Calculated properties

orthorhombic LaO3 (Cmcm, #63) by r2SCAN (remark: the magnetic order is undecided) -> total magnetic moment 0.00 μB per formula unit
tetragonal Au2VTa5 (P-4m2, #115) by rMS-RPBEl (remark: another spin order may be lower) -> total magnetic moment 2.07 μB per formula unit
triclinic Al2KH7 (P-1, #2) by r2SCAN -> total magnetic moment 0.00 μB per formula unit
CrB-type SrGe by PBE -> total magnetic moment 0.00 μB per formula unit